DFT results

At the r2SCAN shifted to the HSE06 gap level, SrSbO₂F (space group P2₁/m) shows an optical absorption edge at 1 μm⁻¹ (direct transitions only) of 4.89 eV, a calculated absorption onset energy minus bandgap of 0.92 eV, an optical absorption edge at 10 μm⁻¹ (direct transitions only) of 4.94 eV, an absorption coefficient at 589 nm from direct transitions of 0.00 per μm and an ideal solar cell efficiency η (thickness L = 0.5 μm, direct absorption) of 0.0 %.